InCrF3 (C2/m) was studied in r²SCAN+U+rVV10, where its G-modulus equals 13.2 GPa, its Young's modulus (Y) equals 34.4 GPa, its Poisson ratio equals 0.31, its calculated density equals 4.85 g/cm3, its bulk modulus B equals 26.2 GPa and its A^U equals 3.8. Within r²SCAN+rVV10, CsPrGeI6 (P312) is found to have a m_e* in the ab plane of 1.8 mₑ and an electron m* (∥ c) of 6.3 mₑ. Within r²SCAN, Cu_i diffusion in wurtzite BeO (+1 charge state) is found to have a migration energy for two-dimensional diffusion in the (0 0 1) plane of 0.41 eV and a 3D migration energy E_m (upper bound) of 0.88 eV. Within HSE06, wurtzite MgSe (P63mc) (-2.25% uniaxial strain along [11-20], other dimensions held) is found to have a calculated minimum direct energy gap of 3.749 eV, a hole conductivity effective mass (directional harmonic mean) of 0.585 mₑ, a strain-induced change in total energy of 2.851 meV atom⁻¹ and a σ (uniaxial, tension positive) of -1.742 GPa. Experiment gives unstrained MgSe (zinc blende, F-43m) a band gap of 4.05 eV (300 K). Within r²SCAN, Hf2Si2AsTe (Pmma) is found to have a bulk modulus of 106 GPa. Within HSE06, Mn4FePtNi4 (P4mm) (+0.8% biaxial strain in the (001) plane) is found to have a magnetic moment per atom of 2.32 μB/atom. Within HSE06, C10H8Cl2N2O2 (Cc) is found to have a calculated E_g of 4.38 eV. Within r²SCAN, InAl2P3 (Cc) is found to have an α_e of 0.302, an electron polaron binding energy E_p of 15 meV, an effective mass of the electron polaron of 0.36 mₑ, a Fröhlich coupling constant α for holes of 0.421, a binding energy of the hole polaron of 21 meV and an average LO phonon energy of 50 meV. Within r²SCAN+U, CoSi(BO3)2 (R-3) (at 300 kelvin) is found to have a cubic anharmonic force as a percentage of the harmonic force at classical thermal displacements of 11, a 4ph percentage of the scattering rate of heat-carrying modes of 4 and a percentage contribution of tunneling to thermal conductivity of 1. Tl4Sc3PaTe8 (R-3m) was studied in r²SCAN+rVV10, where its Sc–Te nearest-neighbor distance equals 2.96 Å, its Pa–Te nearest-neighbor distance equals 3.08 Å and its Tl–Te nearest-neighbor distance equals 3.34 Å. Within r²SCAN, Ni8Ru (I4/mmm) is found to have a magnetic moment per atom of 0.87 μB/atom. SrHgAsH (P3m1) was studied in GGA-PBEsol, where its lowest zone-centre optic mode frequency (negative when imaginary) equals 87.57 cm^-1. Within r²SCAN, BaIn2 (Imma) (biaxial ε_∥ = -1.5%, (001) plane) is found to have a lowest zone-centre optic mode frequency (negative when imaginary) of 62.06 cm^-1. Within r²SCAN, La4PtSn8 (Pmm2) is found to have an enthalpy of formation of -0.78 eV/atom. Within the study of a defect (r²SCAN+rVV10, against HSE06's band edges, with one trapped carrier's self-interaction removed), zirconium replacing niobium (Zr_Nb) in KAg2NbSe4 (Ama2) is found to have a defect formation energy at mid-gap under the most favorable growth conditions of 0.47 eV. Within r²SCAN with HSE06 band edges, Li on Zn's site in ZnAl2O4 spinel (Fd-3m) (remark: further charges may be stable) is found to have a (0/-1) defect level above the top of the valence band of 1.21 eV and a (0/-1) defect level below the bottom of the conduction band of 4.78 eV. Within r²SCAN, LaIr (Pnma) is found to have a shortest Ir–Ir bond length of 2.82 Å and a La–Ir nearest-neighbor distance of 2.97 Å. CrV2O5 (Cc) was studied in r²SCAN+U, where its distance to the convex hull equals 0.0 meV atom⁻¹ and its calculated density equals 4.78 g/cm3. Ti6Mn5Co (Immm) was studied in r²SCAN, where its Curie temperature equals 740 K, its T_MFA equals 943 K and its T_CW equals 929 K. ordered MgTe0.25Se0.75 (R3m) was studied in GW (G0W0@r²SCAN), where its calculated E_g equals 3.38 eV. Cs3TbF6 (Fm-3m) was studied in r²SCAN+rVV10 (remark: 4f moments left out), where its magnetic moment per atom equals 0.00 μB/atom. Within HSE06, the (10-10) surface of Zn2Ni3O8 (P6_3mc) (2 O termination above Zn2NiO, from the bulk band edges) is found to have a CBM depth below vacuum of 6.56 eV. Within r²SCAN, CdCr2Te4 (Fd-3m) is found to have a bulk modulus of 54 GPa. Within r²SCAN, ordered NbRhSn0.5Ge0.5 (Pm) is found to have an enthalpy of formation of -0.60 eV/atom. Within r²SCAN, CaPbTe2 (I4_1/amd) is found to have a calculated density of 6.16 g/cm3 and a cohesive energy of 3.56 eV/atom. TaRu on AlGaAs2(001) was studied in r²SCAN, where its specific interfacial energy equals 0.86 J m⁻². Within r²SCAN+U, CaCoF6 (R-3) (at 300 kelvin) is found to have a cubic anharmonic force as a percentage of the harmonic force at classical thermal displacements of 17, a 4ph percentage of the scattering rate of heat-carrying modes of 31 and a percentage contribution of tunneling to thermal conductivity of 21. CsCaLaBr6 (P312) was studied in HSE06, where its calculated minimum direct energy gap equals 5.949 eV. AlCrF6 (Fm-3m) was studied in r²SCAN, where its volume per atom equals 12.7 Å3/atom. Within r²SCAN+rVV10, the ZrAl3(101)/AlInP2(112) [zincblende (110)] interface, fit 3 is found to have a smallest cross-interface atomic separation of 2.47 Å and an interface dipole potential of -0.422 eV. LaNi2GeN (Cmcm) was studied in r²SCAN, where its reflectance at 450 nm equals 42 %, its reflectance at 550 nm equals 48 %, its reflectance at 633 nm equals 54 % and its reflectance at 650 nm equals 55 %. TiNbPd (P4/nmm) was studied in r²SCAN, where its real part of the relative permittivity at 633 nm equals -2.5 and its imaginary permittivity ε″ at 633 nm equals 27.